DFT results

tungsten
functional: GGA-PBEsol
unit-cell volume (2 atoms): 31.41 Å³